Calculated properties

Ir3MgSc2 (space group Cmmm); r2SCAN meta-GGA; optical dielectric constant (real part, 633 nm) -8.1; imaginary part of the relative permittivity at 633 nm 16
In2MnNiO6 (space group P21/c); r²SCAN+U; EFG tensor eigenvalue Vzz for Ni 3.23 ×10²¹ V/m²; asymmetry parameter of the electric field gradient at Ni 0.22; Ni quadrupolar coupling magnitude 12.7 MHz; max. NQR freq. (Ni) 6.39 MHz; EFG tensor eigenvalue Vzz for Mn -1.78 ×10²¹ V/m²; asymmetry parameter of the electric field gradient at Mn 0.96
CGa2Mo2 (space group P63/mmc); r2SCAN meta-GGA; average Bader charge of Mo 0.79 e; average Bader charge of Ga -0.06 e; average Bader charge of C -1.47 e
orthorhombic perovskite yttrium scandate, at a temperature of 300 K; r2SCAN meta-GGA; upper cut-off frequency enclosing 50% of the integrated spectral thermal conductivity κ(ω) 69 cm-1; upper cut-off frequency enclosing 90% of the integrated spectral thermal conductivity κ(ω) 296 cm-1
LaO6ScTe (space group P-31c); r2SCAN meta-GGA; u_rms of O along c at 298 K 0.093 Å; rms vibrational amplitude of oxygen in a direction perpendicular to c at 298 K 0.089 Å
AgBa2Bi4Rh3 (space group P-4m2); r²SCAN+rVV10; unscreened Drude plasma frequency ħω_p 3.74 eV; minimum unscreened ħω_p over polarizations 2.71 eV; energy of the lowest plasmon mode 10.90 eV; −Re(ε)/Im(ε) at a wavelength of 633 nm 0.34; percentage of solar radiation absorbed by an opaque slab 45 %; visible transmittance T_vis at a film thickness of 10 nm 49 %
Ca2MoN3 (space group P-1); r2SCAN meta-GGA; highest lattice vibrational frequency 917 cm-1; highest LO phonon frequency at Γ 916 cm-1; average phonon frequency 338 cm-1; Debye temp. (from avg. phonon frequency) 649 K; largest frequency gap in the phonon band structure 111 cm-1; zero-point vibrational energy 62.9 meV per atom
Ba2CaPbS4 (space group P2/m); HSE06 hybrid DFT; calculated band gap Eg 2.8 eV
Ga7Se10 (space group R32), conduction-band electrons; r²SCAN+SOC; Seebeck coefficient (1e+18 cm⁻³ doping, 900 K) -727 μV/K; Seebeck coefficient (1e+19 cm⁻³ doping, 900 K) -529 μV/K; Seebeck coefficient (1e+20 cm⁻³ doping, 900 K) -331 μV/K; Seebeck coefficient (1e+21 cm⁻³ doping, 900 K) -139 μV/K
Cu(001)–ZrC(001) interface; r²SCAN+rVV10; work of separation W_sep 2.50 J/m^2; Wad (capped at 2γ_metal) 2.50 J/m^2; contact angle 76 deg; metal–substrate distance 2.24 Å
MnOSe6Y4 (space group P63mc); r2SCAN meta-GGA; Se 4p electron count per atom (filled states) 4.7; VBM-referenced center of mass of the occupied Se 4p partial DOS -2.39 eV
Ca2La3Te6Y (space group C2/m); r²SCAN+rVV10; DOS at the Fermi level (SOC included) 0.50 per eV per atom
Au4BaZn6 (space group P-6m2); r2SCAN meta-GGA; G 18.9 GPa; elastic modulus (E) 53.0 GPa; Poisson's ratio 0.40; mass per unit volume 10.6 g/cm3; bulk modulus of elasticity 89.3 GPa; universal elastic anisotropy index 0.24
YbIr2Si2 (space group I4/mmm); r2SCAN meta-GGA; asymmetry parameter of the electric field gradient at Si 0.00
Ba2LaO6U (space group I4/m); r²SCAN+U; EFG tensor eigenvalue Vzz for Ba -15.0 ×10²¹ V/m²; asymmetry parameter of the electric field gradient at Ba 0.00; Ba quadrupolar coupling magnitude 85.4 MHz; max. NQR freq. (Ba) 42.7 MHz; EFG tensor eigenvalue Vzz for La -1.69 ×10²¹ V/m²; asymmetry parameter of the electric field gradient at La 0.00
Al4NiTm (space group Cmcm); r2SCAN meta-GGA; cell volume per atom 17 Å³ per atom
Co2NiZnN (space group P4/mmm); r2SCAN meta-GGA; DOS at EF 0.40 per eV per atom
Ag2HgS3SnTe (space group Cm); r²SCAN+rVV10; EFG tensor eigenvalue Vzz for Ag 6.57 ×10²¹ V/m²; asymmetry parameter of the electric field gradient at Ag 0.70; EFG tensor eigenvalue Vzz for Sn -0.97 ×10²¹ V/m²; EFG tensor eigenvalue Vzz for Te -46.2 ×10²¹ V/m²; asymmetry parameter of the electric field gradient at Te 0.71
ZrTaSi (space group Fmmm); PET-OMAD-S (machine-learned potential); cell volume per atom 17 Å³ per atom
CuS7SiSm3 (space group P63), at a temperature of 600 K; r2SCAN meta-GGA; a-axis phonon thermal conductivity κph 1.2 W m⁻¹ K⁻¹; lattice thermal conductivity along [010] 1.2 W m⁻¹ K⁻¹; κph ∥ c 1.6 W m⁻¹ K⁻¹
Pd3PtSr2 (space group R-3m), -1.6% (10-10) biaxial strain; PET-MAD-S 1.6 (machine-learned potential); min. optical phonon freq. at Γ (imag. as negative) 78.54 cm-1
CuO2Rh (space group P63/mmc); r2SCAN meta-GGA; single-axis rms displacement u_rms (Cu, 298 K) 0.106 Å; single-axis rms displacement u_rms (Rh, 298 K) 0.057 Å; single-axis rms displacement u_rms (O, 298 K) 0.071 Å
CdNi4Y (space group F-43m); r2SCAN meta-GGA; interband ε2 at 3 eV 9.4; interband ε2 at 5 eV 8.0
MoRhZr2 (space group Fm-3m); r2SCAN meta-GGA; average Bader charge of Zr 1.35 e; average Bader charge of Mo -0.98 e; average Bader charge of Rh -1.71 e
Nb4N5/4H-SiC(0001) metal-semiconductor junction; r²SCAN with HSE06 band edges (remark: this method failed its lab check); n-type SBH 1.17 eV; p-type SBH 1.96 eV
Pd6AlSb2 (space group P-62m); r2SCAN meta-GGA; elastic constant C11 221 GPa; elastic constant C12 120 GPa; elastic constant C13 134 GPa; elastic constant C33 138 GPa; elastic constant C44 57.0 GPa
NiPd9Ta2 (space group P4/mmm); r2SCAN meta-GGA; DOS at EF 0.32 per eV per atom
Mg4ZnO5 (space group C2/m), interstitial H, in the growth that favours it most; r²SCAN with HSE06 band edges; defect formation enthalpy with the Fermi energy at midgap 2.06 eV
AsLiO6Te (space group P-31c); HSE06 hybrid DFT; calculated min. direct gap 4.91 eV; calculated Eg (with SOC) 4.70 eV; calculated minimum vertical band gap in the presence of SOC 4.91 eV
GaP2Pd7 (space group I4/mmm); r2SCAN meta-GGA; reflectance at a wavelength of 450 nm 51 %; reflectance at a wavelength of 550 nm 59 %; reflectance at a wavelength of 633 nm 64 %; reflectance at a wavelength of 650 nm 64 %
Ag2La2O2SeTe (space group P4mm), holes; HSE06+SOC; Seebeck coefficient (1e+18 cm⁻³ doping, 600 K) 549 μV/K; Seebeck coefficient (1e+19 cm⁻³ doping, 600 K) 354 μV/K; Seebeck coefficient (1e+20 cm⁻³ doping, 600 K) 185 μV/K; Seebeck coefficient (1e+21 cm⁻³ doping, 600 K) 94 μV/K
BaBr4Mn (space group I41/amd); r²SCAN+U+rVV10; calculated band gap Eg 4.6 eV